Computed values

Q: What does r2SCAN+U+rVV10 give for PbFeCl5 (lead iron chloride) [C2/c, monoclinic]?
A: The magnetic moment is 0.00 μB/formula unit.

Q: What does DFT (r2SCAN) give for antiperovskite Mn3SnN?
A: The total spin moment per formula unit is 0.00 μB.